| Formula | Space group | Functional | Result |
|---|---|---|---|
| orthorhombic SnGaPtCa | Amm2 | r2SCAN | nearest-neighbour Pt–Ga distance 2.64 Å; nearest-neighbour Pt–Sn distance 2.73 Å; nearest-neighbour Ca–Pt distance 2.89 Å |
| AlB2 | P6/mmm | r2SCAN | shortest B–B distance 1.73 Å; nearest-neighbour Al–B distance 2.38 Å |
| monoclinic PuAg2K2S4 | C2/m | r2SCAN | nearest-neighbour Ag–S distance 2.50 Å; nearest-neighbour Pu–S distance 2.73 Å; nearest-neighbour K–S distance 3.24 Å |
| monoclinic PaYK2S4 | P2/m | r2SCAN+rVV10 | nearest-neighbour Y–S distance 2.77 Å; nearest-neighbour Pa–S distance 2.79 Å; nearest-neighbour K–S distance 3.14 Å |
| Ca6Pd5Pt | Cmmm | r2SCAN | nearest-neighbour Ca–Pt distance 3.00 Å; nearest-neighbour Ca–Pd distance 3.01 Å |
| orthorhombic TeSe | Pmmn | r2SCAN+rVV10 | nearest-neighbour Te–Se distance 2.53 Å |
| SrCu5Zn7 | Imm2 | r2SCAN | shortest Cu–Cu distance 2.44 Å; nearest-neighbour Cu–Zn distance 2.51 Å; shortest Zn–Zn distance 2.60 Å; nearest-neighbour Sr–Zn distance 3.06 Å |
| Ag2SbSe3 | Cmc21 | r2SCAN+rVV10 | nearest-neighbour Sb–Se distance 2.56 Å; nearest-neighbour Ag–Se distance 2.59 Å |
| monoclinic FeCsI4 | P2_1/c | r2SCAN+U+rVV10 | nearest-neighbour Fe–I distance 2.54 Å; nearest-neighbour Cs–I distance 3.92 Å |
| Mn2Sn | Pnma | r2SCAN | nearest-neighbour Mn–Sn distance 2.78 Å |
| monoclinic InSc2Na3Se6 | C2/m | r2SCAN | nearest-neighbour Sc–Se distance 2.73 Å; nearest-neighbour In–Se distance 2.77 Å; nearest-neighbour Na–Se distance 2.97 Å |
| BaSr2Au | Cmcm | r2SCAN+rVV10 | nearest-neighbour Sr–Au distance 3.26 Å; nearest-neighbour Ba–Au distance 3.27 Å |
| Ca3Pd4Sb4 | Immm | r2SCAN | nearest-neighbour Pd–Sb distance 2.69 Å; nearest-neighbour Ca–Sb distance 3.16 Å |
| monoclinic Co2AcO6 | C2/m | r2SCAN+U | nearest-neighbour Co–O distance 1.82 Å; nearest-neighbour Ac–O distance 2.50 Å |
| monoclinic Zr5InS8 | Cm | r2SCAN | nearest-neighbour Zr–S distance 2.53 Å; nearest-neighbour In–S distance 3.10 Å |
| monoclinic Nb32N3 | P2/m | r2SCAN | nearest-neighbour Nb–N distance 2.07 Å; shortest Nb–Nb distance 2.74 Å |